First-principles data

DFT-PBEsol predicts that Na4Mn4PAs3 (#99) has a magnetic moment of 0.00 μB per formula unit.
DFT (r2SCAN) predicts that Fr2RbNbF6 (#225) has a total spin moment per formula unit of 0.00 μB.
r2SCAN+rVV10 predicts that InSe2 (#12) has a net moment of 0.00 μB/formula unit.
r2SCAN+U+rVV10 gives Rb2CuBr2Cl2 (#64) a net moment per formula unit of 0.00 μB.
r2SCAN+rVV10 predicts that BaAuPuTe3 (Cmcm) has a total spin moment of 5.00 μB/formula unit.
DFT (r2SCAN) gives In8Ga7MoF32 (#2) (remark: the magnetic order is undecided) a total magnetic moment of 3.00 μB per formula unit.
DFT (r2SCAN) gives Ba3Sr3Sc2Ir2O12 (#155) a total magnetic moment of 0.00 μB per formula unit.
DFT-PBE gives BaHgGeSe4 (#82) a total magnetic moment per formula unit of 0.00 μB.
DFT (LDA) gives EuIrSn2 (Cmcm) a net magnetic moment of 0.00 μB per formula unit.
DFT (r2SCAN) predicts that La2GdMg3Ir2Pd (#38) has a net magnetic moment of 7.40 μB/formula unit.
r2SCAN+rVV10 predicts that GaSnSb (P63/mmc) has a total spin moment of 0.00 μB per formula unit.
DFT (r2SCAN) predicts that BaCr2Te4 (#12) (remark: the magnetic order is undecided) has a net moment per formula unit of 6.00 μB.
r2SCAN+rVV10 gives Ga4SbAsP2 (Pmn21) a magnetic moment of 0.00 μB/formula unit.
r2SCAN+D4 predicts that BiVO4 (P21/m) has a magnetic moment of 0.00 μB/formula unit.
DFT (r2SCAN) gives Cd4B6O12Te (#217) a net magnetic moment per f.u. of 0.00 Bohr magnetons.
rVV10 predicts that CuC2N2Se2 (#2) (remark: another spin order may be lower) has a magnetic moment per formula unit of 0.97 μB.
r2SCAN+rVV10 predicts that ScNi (#221) has a total spin moment per formula unit of 0.00 μB.
DFT (r2SCAN) predicts that Ti4AsN3 (P63/mmc) has a net magnetic moment of 0.00 μB per formula unit.
DFT (r2SCAN) gives LuAlCO (#164) a net moment per formula unit of 0.00 μB.
DFT (r2SCAN) predicts that La2Ir2Al (#15) has a net magnetic moment of 0.00 μB/formula unit.
DFT (r2SCAN) predicts that D022 VAl3 (I4/mmm) has a magnetic moment of 0.00 μB/formula unit.
PBEsol+SOC gives SrHfCoAs2 (#119) (remark: another spin order may be lower) a magnetic moment per formula unit of 0.98 μB.
DFT-PBE gives CrMnSb2 (#51) a magnetic moment of 3.30 μB per formula unit.
DFT (r2SCAN) predicts that G-phase Ti6Co16Si7 has a net moment of 0.00 μB/formula unit.
DFT (r2SCAN) gives La2MnH7 (R-3m) a magnetic moment per formula unit of 0.00 μB.
DFT (r2SCAN) gives Be3SiB2 (#224) a net moment of 0.00 μB/formula unit.
DFT (r2SCAN) gives Sr9Sn3O2 (P-3m1) a total magnetic moment per formula unit of 0.00 μB.
DFT-PBEsol gives Fe3Sn (Fm-3m) a magnetic moment per formula unit of 6.20 μB.
DFT (LDA) gives CeIr2Sn2 (P4/nmm) (remark: other calculations of this phase find no net moment) a total magnetic moment of 0.65 μB/formula unit.
DFT (r2SCAN) predicts that δ-Ni2Al3 (#164) has a total magnetic moment of 0.00 μB per formula unit.
DFT (r2SCAN) gives TaPd5Au2 (#139) a total spin moment of 0.00 μB/formula unit.
DFT (r2SCAN) gives Co6Pd (#139) (remark: another spin order may be lower) a total spin moment per formula unit of 11.58 μB.